Crystal  Space group  System  Method  Remark  Result  measured
Ba3MnN3  P63/m  -  r2SCAN + spin-orbit coupling  -  Mn orbital magnetic moment (spin quantization axis along c) -0.017 Bohr magnetons; mL(Mn) with spins along the a direction -0.001 Bohr magnetons  -
ScPd7As2  I4/mmm  -  r2SCAN  -  n(As 4p) per atom summed over filled states 3.5; barycentre of the filled part of the As 4p band referenced to the Fermi energy -5.01 eV  -
ZrNiGa2  Cmcm  -  r2SCAN  -  V/N 15.3 Å^3/atom  -
ScAgIn  P63/mmc  -  r2SCAN  -  ε2^inter(3 eV) 11; ε2^inter(5 eV) 7.2  -
Na4MgSi2Se6  No. 5  -  r2SCAN  -  convex hull distance ΔE_hull 0.0 meV atom⁻¹; cohesive energy per atom 3.48 eV/atom; mass density 3.50 g/cm^3  density 3.506 g/cm³ (monoclinic, from X-ray cell)
Cd5Zn2Se3Te4  No. 1  Li(Cd) center (site 5 of 5), 1 of 10 replaced  r2SCAN  -  theoretical widest band gap in the vicinity of the Fermi level 1.179 eV; theoretical energy of the lowest unoccupied state relative to the highest occupied state 0.000 eV  -
YPS4 (yttrium thiophosphate)  No. 142  Y(i) center  r2SCAN with HSE06 band edges  further charges may be stable  transition level ε(+/3+) measured from the VBM 1.84 eV; transition level ε(+/3+) measured down from the CBM 1.37 eV  -
Ti6Pb2O  No. 164  Sn(Pb) center, 1 of 6 replaced  r2SCAN  -  substitutional energy -0.81 eV  -
delafossite LaCuO2  No. 166  evaluated at temperature T = 600 K  r2SCAN  -  phononic part of the thermal conductivity for heat flow along the crystallographic a axis 5.2 W/m-K; LTC along the b-axis 5.2 W/m-K; κL along c 7.4 W/m-K  -
Rh2FeGa  Fm-3m  -  r2SCAN  -  rhodium site moment 0.58 Bohr magnetons; iron site moment 3.42 Bohr magnetons  -
PtPbBiO6  No. 149  (0001) biaxial strain, ε = +2.4%  HSE06  -  V/N 13.9 Å^3/atom  -
TiTaN  No. 62  -  r2SCAN  -  magnitude of the Ta quadrupole coupling constant 929 MHz; highest-frequency Ta NQR line 197 MHz; principal component of the electric field gradient at the nitrogen site 1.08 ×10²¹ V/m²; asymmetry parameter η of the N EFG tensor 0.99; magnitude of the N quadrupole coupling constant 0.533 MHz; highest-frequency N NQR line 0.532 MHz  -
KCaP3O9  No. 188  -  r2SCAN  -  wavenumber ν̃ of the most intense IR line 1244 1/cm; band strength A of the most intense IR absorption 2157 km/mol; IR intensity summed over all modes 8942 km/mol; maximum polar-mode LO frequency ωLO 1334 1/cm  -
KThF5  No. 15  -  r2SCAN shifted to the HSE06 gap  -  static refractive index n(0) 1.48; electronic dielectric constant 2.20; refractive index at 589 nm 1.49; optical birefringence (λ → ∞) 0.024; birefringence Δn at 589 nm 0.024; Abbe's number 98  KThF5 (phase not stated): refractive index 1.47 (at 589 nm, least principal value)
CoNi2Be3  No. 65  -  r2SCAN  -  free-carrier plasma energy without interband screening 5.01 eV; lowest of the three principal unscreened plasma energies 4.91 eV; lowest plasmon excitation energy 20.03 eV; localised surface plasmon Q factor (−ε1/ε2) for 633 nm light 0.11; solar absorptance αs (opaque) 39 %; luminous transmittance of a 10 nm thick film 23 %  -
Sr2Ni4GeSi  No. 164  -  r2SCAN  -  bulk modulus K 84 GPa  -
hexagonal neodymium hydroxide  -  -  r2SCAN  -  valence-band separation Ev1 − Ev2 0.59 eV  -
Y2Cu2Zn  No. 71  -  r2SCAN  -  V/N 19.5 Å^3/atom  -
HgZnS2  No. 115  -  r2SCAN  -  maximum polar-mode LO frequency ωLO 307 1/cm  -
Rh(001)/corundum-type Ga2O3(11−20)  -  -  r2SCAN+rVV10  this method failed a lab check: a work of adhesion's change between two substrates  work of interfacial separation per unit area 1.93 J m⁻²; min(W_sep, 2γ_metal) 1.93 J m⁻²; equilibrium contact angle 112 degrees  -
Ag2NiF4  No. 55  -  r2SCAN+U  -  net magnetic moment μ 0.00 μB per atom  -
LiMn9Ge8Te18  No. 65  -  r2SCAN  -  mass density 5.52 g/cm^3; E_hull (compound itself excluded from the hull) 62 meV atom⁻¹; cohesive energy per atom 3.17 eV/atom; Fermi-level density of states 0.18 per eV per atom  -
CoPt3Ni2Ti3  No. 44  -  MACE-MPA-0 (machine-learned potential)  -  enthalpy of formation -0.17 eV/atom  -
NbSe4  No. 124  -  r2SCAN  -  DOS(EF) 0.23 per eV per atom  -